Simulation summary

1. KNbOCl4 in C2: r2SCAN+rVV10 elastic stiffness constant C11 23.9 GPa, elastic stiffness constant C12 9.9 GPa, elastic stiffness constant C13 7.8 GPa, elastic stiffness constant C22 68.9 GPa, elastic stiffness constant C23 14.6 GPa, elastic stiffness constant C33 42.4 GPa
2. ZnPtCa2 in Amm2: r2SCAN elastic stiffness constant C44 25.0 GPa, elastic stiffness constant C55 25.0 GPa, elastic stiffness constant C66 25.8 GPa
3. Y5Lu11O24 in C2: r2SCAN elastic stiffness constant C11 261 GPa, elastic stiffness constant C12 119 GPa, elastic stiffness constant C13 98.7 GPa, elastic stiffness constant C22 241 GPa, elastic stiffness constant C23 120 GPa, elastic stiffness constant C33 262 GPa
4. FeSbSe in P21/c: r2SCAN elastic stiffness constant C44 89.1 GPa, elastic stiffness constant C55 79.4 GPa, elastic stiffness constant C66 105 GPa, elastic stiffness constant C15 9.4 GPa, elastic stiffness constant C25 -14.5 GPa, elastic stiffness constant C35 -18.6 GPa
5. Ru5FeV4 in P4/mmm: r2SCAN elastic stiffness constant C11 374 GPa, elastic stiffness constant C12 191 GPa, elastic stiffness constant C13 179 GPa, elastic stiffness constant C33 372 GPa, elastic stiffness constant C44 105 GPa, elastic stiffness constant C66 114 GPa
6. VPb2O2F5 in P-1: r2SCAN elastic stiffness constant C11 70.6 GPa, elastic stiffness constant C12 40.5 GPa, elastic stiffness constant C13 55.9 GPa, elastic stiffness constant C22 95.6 GPa, elastic stiffness constant C23 36.9 GPa, elastic stiffness constant C33 89.7 GPa
7. In3AuO6 in P-1: r2SCAN elastic stiffness constant C11 243 GPa, elastic stiffness constant C12 111 GPa, elastic stiffness constant C13 131 GPa, elastic stiffness constant C22 370 GPa, elastic stiffness constant C23 126 GPa, elastic stiffness constant C33 237 GPa
8. SnCr2MnO6 in R3: r2SCAN+U elastic stiffness constant C15 0.3 GPa
9. C7H14ClNS2Sn in P-1: r2SCAN+rVV10 elastic stiffness constant C45 2.1 GPa, elastic stiffness constant C46 0.0 GPa, elastic stiffness constant C56 2.5 GPa
10. C5H7N5O6 in P-1: r2SCAN+rVV10 elastic stiffness constant C11 40.3 GPa, elastic stiffness constant C12 19.9 GPa, elastic stiffness constant C13 30.7 GPa, elastic stiffness constant C22 38.4 GPa, elastic stiffness constant C23 28.5 GPa, elastic stiffness constant C33 58.7 GPa
11. Pd5Sc4La in P4/mmm: r2SCAN elastic stiffness constant C11 154 GPa, elastic stiffness constant C12 88.9 GPa, elastic stiffness constant C13 78.1 GPa, elastic stiffness constant C33 188 GPa, elastic stiffness constant C44 30.9 GPa, elastic stiffness constant C66 42.1 GPa
12. Bi6Ti3TeO18 in P1: r2SCAN elastic stiffness constant C11 197 GPa, elastic stiffness constant C12 28.2 GPa, elastic stiffness constant C13 57.1 GPa, elastic stiffness constant C22 176 GPa, elastic stiffness constant C23 45.7 GPa, elastic stiffness constant C33 102 GPa